DFT results

At the r2SCAN meta-GGA level, As4AuCa2Cu3 in P-4m2, no. 115 shows an average Bader volume per Ca atom of 13.9 Å^3, an average Bader volume per Cu atom of 14.4 Å^3, an average Bader volume per Au atom of 22.4 Å^3 and an average Bader volume per As atom of 22.7 Å^3. According to r2SCAN+U, Ag4F8Fe in C2/m, no. 12 has an average Bader volume per Ag atom of 19.0 Å^3, an average Bader volume per Fe atom of 7.1 Å^3 and an average Bader volume per F atom of 14.5 Å^3. According to r2SCAN meta-GGA, Ga8Pt2Rh in C2/m, no. 12 has an average Bader volume per Rh atom of 18.8 Å^3, an average Bader volume per Pt atom of 21.4 Å^3 and an average Bader volume per Ga atom of 14.8 Å^3. At the r2SCAN meta-GGA level, AgF6Rh in P-1, no. 2 shows an average Bader volume per Ag atom of 15.6 Å^3, an average Bader volume per Rh atom of 10.2 Å^3 and an average Bader volume per F atom of 13.6 Å^3. At the r2SCAN meta-GGA level, Al4RuSr in Pmma, no. 51 shows an average Bader volume per Sr atom of 19.7 Å^3, an average Bader volume per Ru atom of 39.1 Å^3 and an average Bader volume per Al atom of 15.5 Å^3. At the r2SCAN meta-GGA level, Co2Nb2Pt in P4/mbm, no. 127 shows an average Bader volume per Nb atom of 12.7 Å^3, an average Bader volume per Co atom of 12.8 Å^3 and an average Bader volume per Pt atom of 19.9 Å^3. At the r2SCAN meta-GGA level, Li3In(PO4)2 in C2/m shows an average Bader volume per Li atom of 3.2 Å^3, an average Bader volume per In atom of 11.2 Å^3, an average Bader volume per P atom of 2.8 Å^3 and an average Bader volume per O atom of 14.4 Å^3. According to r2SCAN+rVV10, Ag2SSe2Te in Cc, no. 9 has an average Bader volume per Ag atom of 20.1 Å^3, an average Bader volume per Te atom of 22.9 Å^3, an average Bader volume per Se atom of 25.7 Å^3 and an average Bader volume per S atom of 23.3 Å^3. At the r2SCAN meta-GGA level, YNi2GeP in I4mm shows an average Bader volume per Y atom of 14.5 Å^3, an average Bader volume per Ni atom of 12.6 Å^3, an average Bader volume per Ge atom of 17.2 Å^3 and an average Bader volume per P atom of 17.4 Å^3. At the r2SCAN meta-GGA level, Ba2MgSr8 in C2/m, no. 12 shows an average Bader volume per Ba atom of 47.7 Å^3, an average Bader volume per Sr atom of 53.6 Å^3 and an average Bader volume per Mg atom of 73.8 Å^3. According to r2SCAN meta-GGA, BiCl4La3O4 in Amm2, no. 38 has an average Bader volume per La atom of 18.8 Å^3, an average Bader volume per Bi atom of 19.5 Å^3, an average Bader volume per O atom of 12.7 Å^3 and an average Bader volume per Cl atom of 26.8 Å^3. At the r2SCAN meta-GGA level, Ga4Zn2Zr3 in C2/m, no. 12 shows an average Bader volume per Zr atom of 15.6 Å^3, an average Bader volume per Zn atom of 16.1 Å^3 and an average Bader volume per Ga atom of 18.9 Å^3. According to r2SCAN meta-GGA, EuMoN2O in P1, no. 1 has an average Bader volume per Eu atom of 16.1 Å^3, an average Bader volume per Mo atom of 9.6 Å^3, an average Bader volume per O atom of 11.9 Å^3 and an average Bader volume per N atom of 12.5 Å^3. According to r2SCAN meta-GGA, AsSiV in P4/nmm, no. 129 has an average Bader volume per V atom of 9.8 Å^3, an average Bader volume per Si atom of 14.3 Å^3 and an average Bader volume per As atom of 18.6 Å^3. At the r2SCAN+U level, Cr2Fe3NiO24P6 in P1, no. 1 shows an average Bader volume per Ni atom of 8.0 Å^3, an average Bader volume per Fe atom of 7.5 Å^3, an average Bader volume per Cr atom of 8.7 Å^3, an average Bader volume per P atom of 2.8 Å^3 and an average Bader volume per O atom of 14.6 Å^3. At the r2SCAN meta-GGA level, K2LiNaO2 in Ibam, no. 72 shows an average Bader volume per K atom of 18.7 Å^3, an average Bader volume per Na atom of 7.8 Å^3, an average Bader volume per Li atom of 3.2 Å^3 and an average Bader volume per O atom of 19.5 Å^3. At the r2SCAN meta-GGA level, Ba2LaRh4Sb3 in P-4m2, no. 115 shows an average Bader volume per Ba atom of 25.6 Å^3, an average Bader volume per La atom of 21.4 Å^3, an average Bader volume per Rh atom of 23.1 Å^3 and an average Bader volume per Sb atom of 25.5 Å^3. According to r2SCAN meta-GGA, MoV9 in C2/m, no. 12 has an average Bader volume per V atom of 13.0 Å^3 and an average Bader volume per Mo atom of 19.5 Å^3. At the r2SCAN meta-GGA level, CrIr5Rh2 in I4/mmm, no. 139 shows an average Bader volume per Cr atom of 8.7 Å^3, an average Bader volume per Rh atom of 13.2 Å^3 and an average Bader volume per Ir atom of 15.2 Å^3. According to r2SCAN meta-GGA, CsGe4Li12Na3O16 in I4/m, no. 87 has an average Bader volume per Cs atom of 28.6 Å^3, an average Bader volume per Na atom of 8.7 Å^3, an average Bader volume per Li atom of 3.1 Å^3, an average Bader volume per Ge atom of 8.1 Å^3 and an average Bader volume per O atom of 17.4 Å^3. According to r2SCAN meta-GGA, AsNiSb in Pmn21, no. 31 has an average Bader volume per Ni atom of 12.8 Å^3, an average Bader volume per Sb atom of 22.6 Å^3 and an average Bader volume per As atom of 20.4 Å^3. According to r2SCAN meta-GGA, AgAu5Ba6 in Immm, no. 71 has an average Bader volume per Ba atom of 27.8 Å^3, an average Bader volume per Ag atom of 34.6 Å^3 and an average Bader volume per Au atom of 36.7 Å^3. According to r2SCAN meta-GGA, NaCa2SbO in P4/mmm has an average Bader volume per Na atom of 8.8 Å^3, an average Bader volume per Ca atom of 14.0 Å^3, an average Bader volume per Sb atom of 51.6 Å^3 and an average Bader volume per O atom of 17.4 Å^3. At the r2SCAN meta-GGA level, Bi2NTi6 in P-3m1, no. 164 shows an average Bader volume per Ti atom of 13.1 Å^3, an average Bader volume per Bi atom of 30.3 Å^3 and an average Bader volume per N atom of 11.5 Å^3.